DFT results

Calculations on Mg5S4Te (space group No. 119) with DFT-LDA yield a minimum optical phonon frequency ω_min at the Γ point (imaginary modes negative) of 48.04 cm^-1, an average high-frequency dielectric constant of 4.590, a static refractive index n(0) averaged over directions of 2.143 and an extraordinary minus ordinary refractive index of -0.003.